HSE06 + spin-orbit coupling predicts that AlN/Al0.125Ga0.875N on GaN(0001) (remark: this method failed a lab check: barrier for holes) has a VBO (first layer − the second layer) of -0.398 eV. HSE06 + spin-orbit coupling gives the ZnO/Mg0.25Cd0.125Zn0.625O heterojunction (substrate: GaN(10−10)) (remark: this method failed a lab check: barrier for holes) a VBO (first layer − the second layer) of 0.234 eV. a dielectric-dependent hybrid + spin-orbit coupling predicts that PbZr0.5Hf0.5O3/LaLuO3 on PbZr0.5Hf0.5O3(001) has a VBO (first layer − the second layer) of 0.342 eV, a calculated bandgap of the first layer of 3.490 eV and a calculated bandgap of the second layer of 6.608 eV. a dielectric-dependent hybrid + spin-orbit coupling predicts that LaAl0.25In0.75O3/AgTaO3 on LaAl0.25In0.75O3(001) has a VBO (first layer − the second layer) of -0.562 eV, a calculated bandgap of the first layer of 5.284 eV and a calculated bandgap of the second layer of 3.164 eV.